Calculated properties

PtS2O8 in C2/m | HSE06+BSE | energy of the lowest bright exciton 2.658 eV
C5FeO5 in C2/c, at 6 GPa | HSE06+BSE | energy of the lowest bright exciton 2.862 eV
C10H14O4Pt in P-1, under biaxial strain of -2.4% in the (001) plane | HSE06+BSE | energy of the lowest bright exciton 2.893 eV
C4Cl3CoO4Si in R3, ε_[11-20] = -1.5%, uniaxial | HSE06+BSE | energy of the lowest bright exciton 3.108 eV | refractive index at 589 nm with excitons 1.795